{"compound": "intermetallic TiPd3Zn", "space_group": "C2/c, No. 15", "method": "r²SCAN", "energy above the ground-state hull [meV per atom]": 47, "E_coh [eV/atom]": 4.28, "DOS(EF) [per eV per atom]": 0.45, "bare Sommerfeld coefficient [mJ/(mol K²)]": 5.35, "theoretical density [g/cm3]": 9.80}
{"compound": "MnSc2Se4", "space_group": "C2/m", "method": "r²SCAN", "isochoric heat capacity CV at T = 50 K [J/(mol K)]": 53.2, "isochoric heat capacity CV at T = 100 K [J/(mol K)]": 116.2, "isochoric heat capacity CV at T = 200 K [J/(mol K)]": 155.4, "isochoric heat capacity CV at T = 298 K [J/(mol K)]": 165.2, "isochoric heat capacity CV at T = 600 K [J/(mol K)]": 172.2, "isochoric heat capacity CV at T = 1000 K [J/(mol K)]": 173.6}
{"compound": "intermetallic Y2Zn3Ga", "space_group": "Pmm2, No. 25", "method": "r²SCAN", "energy above the ground-state hull [meV per atom]": 21, "E_coh [eV/atom]": 3.13, "DOS(EF) [per eV per atom]": 0.57, "bare Sommerfeld coefficient [mJ/(mol K²)]": 8.04, "theoretical density [g/cm3]": 6.13}
{"compound": "LaRu2GeC", "space_group": "Cmcm, No. 63", "method": "r²SCAN", "energy above the ground-state hull [meV per atom]": 0.0, "E_coh [eV/atom]": 6.12, "DOS(EF) [per eV per atom]": 0.52, "bare Sommerfeld coefficient [mJ/(mol K²)]": 6.05, "theoretical density [g/cm3]": 8.50}
{"compound": "ZrIrIn5", "space_group": "P4/mmm", "method": "r²SCAN", "energy above the ground-state hull [meV per atom]": 34, "E_coh [eV/atom]": 3.86, "DOS(EF) [per eV per atom]": 0.42, "bare Sommerfeld coefficient [mJ/(mol K²)]": 6.93, "theoretical density [g/cm3]": 9.32, "formation energy E_f calculated with spin–orbit coupling (SOC) [eV/atom]": -0.314}
{"compound": "CrFeNi2", "space_group": "P4/mmm", "method": "r²SCAN", "energy above the ground-state hull [meV per atom]": 83, "E_coh [eV/atom]": 4.37, "DOS(EF) [per eV per atom]": 0.48, "bare Sommerfeld coefficient [mJ/(mol K²)]": 4.56, "theoretical density [g/cm3]": 8.19}
{"compound": "intermetallic Cu4Al", "space_group": "P2_13, No. 198", "method": "r²SCAN", "isochoric heat capacity CV at T = 50 K [J/(mol K)]": 31.0, "isochoric heat capacity CV at T = 100 K [J/(mol K)]": 73.5, "isochoric heat capacity CV at T = 200 K [J/(mol K)]": 105.5, "isochoric heat capacity CV at T = 298 K [J/(mol K)]": 115.5, "isochoric heat capacity CV at T = 600 K [J/(mol K)]": 122.0, "isochoric heat capacity CV at T = 1000 K [J/(mol K)]": 124.0}
{"compound": "ordered Na0.2Li0.8F", "space_group": "Cmc2_1, No. 36", "method": "r²SCAN, harmonic, at constant volume", "harmonic heat capacity CV at 298 K (r2SCAN) [J/(mol K)]": 39.6}
{"compound": "chromium gallium carbide Cr2GaC", "space_group": "R3m, No. 160", "measured": "Cr2GaC (Cr2AlC type, P63/mmc): Sommerfeld coefficient 20.248 mJ/(mol K²) (specific heat)", "method": "PBEsol+DMFT", "electronic specific heat coefficient Cel/T [mJ/(mol K²)]": 7.864}
{"compound": "titanium niobium indium carbide Ti3NbIn2C2", "space_group": "P3m1, No. 156", "method": "r²SCAN", "energy above the ground-state hull [meV per atom]": 0.0, "E_coh [eV/atom]": 5.80, "DOS(EF) [per eV per atom]": 0.29, "bare Sommerfeld coefficient [mJ/(mol K²)]": 5.52, "theoretical density [g/cm3]": 6.71}
{"compound": "La4Te2S3", "space_group": "Cmce, No. 64", "method": "r²SCAN+rVV10", "energy above the ground-state hull [meV per atom]": 86, "E_coh [eV/atom]": 5.65, "DOS(EF) [per eV per atom]": 0.24, "bare Sommerfeld coefficient [mJ/(mol K²)]": 5.13, "theoretical density [g/cm3]": 6.01, "formation energy E_f calculated with spin–orbit coupling (SOC) [eV/atom]": -2.182}
{"compound": "intermetallic VTa", "space_group": "P4/nmm, No. 129", "method": "PBEsol+DMFT", "electronic specific heat coefficient Cel/T [mJ/(mol K²)]": 9.636}
{"compound": "thallium manganese tin telluride Tl2MnSnTe4", "space_group": "I-42m, No. 121", "method": "PBEsol, harmonic, at constant volume", "isochoric heat capacity at T = 298 K from harmonic lattice dynamics (DFT-PBEsol) [J/(mol K)]": 196.0}
{"compound": "intermetallic Ir2Zn3Sn2", "space_group": "P6_3/mmc, No. 194", "method": "r²SCAN", "energy above the ground-state hull [meV per atom]": 7, "E_coh [eV/atom]": 3.88, "DOS(EF) [per eV per atom]": 0.41, "bare Sommerfeld coefficient [mJ/(mol K²)]": 6.79, "theoretical density [g/cm3]": 10.99, "formation energy E_f calculated with spin–orbit coupling (SOC) [eV/atom]": -0.270}
{"compound": "PdCo2Pt5Ni2", "space_group": "P2/m", "system": "+2% uniaxial strain along [100]", "method": "PBEsol+DMFT", "electronic specific heat coefficient Cel/T [mJ/(mol K²)]": 129.5}
{"compound": "La3Ag4Al2", "space_group": "C2/m", "method": "r²SCAN", "energy above the ground-state hull [meV per atom]": 40, "E_coh [eV/atom]": 3.74, "DOS(EF) [per eV per atom]": 0.82, "bare Sommerfeld coefficient [mJ/(mol K²)]": 17.37, "theoretical density [g/cm3]": 6.80}